{"formula": "CsAgPdO2", "sg": "C2/m", "xc": "DFT (LDA)", "remark": "doubtful: it includes the strain energy of another functional's geometry", "formation energy [eV/atom]": -0.6}
{"formula": "monoclinic BeSe4Zn3", "sg": "No. 6", "xc": "DFT-HSE06", "remark": "doubtful: it includes the strain energy of another functional's geometry", "formation energy [eV/atom]": -0.9}
{"formula": "rhombohedral Cr2O8Sr3", "sg": "No. 166", "xc": "DFT-PBE", "formation energy [eV/atom]": -2.5}
{"formula": "monoclinic AlF2O6ScSe2", "sg": "No. 6", "xc": "optB88-vdW", "remark": "doubtful: it includes the strain energy of another functional's geometry", "formation energy [eV/atom]": -2.3}
{"formula": "Sc3InYN5", "sg": "Imm2", "xc": "PET-OMAD-S (machine-learned potential)", "formation energy [eV/atom]": -1.6}
{"formula": "orthorhombic AsPd6Si", "sg": "No. 26", "xc": "DFT-r2SCAN", "formation energy [eV/atom]": -0.5}
{"formula": "tetragonal La2Ru2Tm3", "sg": "No. 139", "xc": "DFT-r2SCAN", "formation energy [eV/atom]": -0.3}
{"formula": "monoclinic As4HfPd4TiZr", "sg": "No. 6", "xc": "DFT-r2SCAN", "formation energy [eV/atom]": -0.8}